Simulation summary

## AlIn$_{2}$Sb$_{3}$ (C222$_{1}$, no. 20)
PET-OMat-S (machine-learned potential) results
volume of the unit cell: 821.7 Å³
number of atoms in the cell: 24

## CuLaP (Cmcm, no. 63)
r2SCAN results
volume of the unit cell: 239.8 Å³
number of formula units Z: 4
volume per atom: 19.98 Å³

## Zr2VN (P63/mmc)
PBEsol results
unit-cell volume (8 atoms): 123.9 Å³
volume per atom: 15.49 Å³

## Ca$_{4}$STe$_{3}$ (Pm$\bar{3}$m, no. 221)
PET-OMat-S (machine-learned potential) results
cell volume V: 244.8 Å³
number of formula units Z: 1
volume per atom: 30.60 Å³

## CN$_{3}$Ta$_{4}$ (Pm$\bar{3}$m, no. 221)
r2SCAN results
cell volume V (8 atoms): 85.92 Å³
volume per atom: 10.74 Å³

## Ir$_{3}$Pt$_{4}$RhSc$_{4}$Zn$_{4}$ (P$\bar{4}$3m, no. 215)
r2SCAN results
volume of the unit cell: 245.4 Å³
number of atoms in the cell: 16

## B$_{2}$GeMgO$_{6}$ (R$\bar{3}$, no. 148)
MACE-MPA-0 (machine-learned potential) results
unit cell volume (hexagonal axes): 270.5 Å³
number of formula units Z: 3

## bismuth sesquioxide (R3m, no. 160)
HSE06+D3 results
unit cell volume (hexagonal axes): 283.0 Å³
number of atoms in the cell: 15

## Sc<sub>2</sub>RhPt (P4/mmm, #123)
LDA results
cell volume V (4 atoms): 65.34 Å³

## InN$_{4}$Sc$_{2}$Y (R$\bar{3}$m, no. 166)
PBEsol results
cell volume (hexagonal axes, 24 atoms): 295.2 Å³

## GeNb$_{3}$Pt$_{3}$Si$_{2}$Sn (Pm, no. 6)
rev-vdW-DF2 results
unit-cell volume (10 atoms): 174.6 Å³
volume per atom: 17.46 Å³

## AlHIn$_{2}$STe$_{3}$ (Cm, no. 8)
r2SCAN results
unit-cell volume (16 atoms): 523.5 Å³

## 3R-tungsten(IV) sulfide (R3m, no. 160)
PET-MAD-S 1.6+D3(BJ) (machine-learned potential) results
cell volume V (hexagonal axes): 160.7 Å³
number of atoms in the cell: 9

## Sc4GeO8 (C2/m)
PBEsol results
conventional cell volume: 307.8 Å³
number of formula units Z: 2

## Se$_{5}$TaV (Pm, no. 6)
PBEsol results
unit-cell volume (Z = 1): 164.4 Å³

## AsS$_{2}$Y$_{3}$ (P$\bar{3}$m1, no. 164)
r2SCAN results
cell volume V: 133.8 Å³
number of atoms in the cell: 6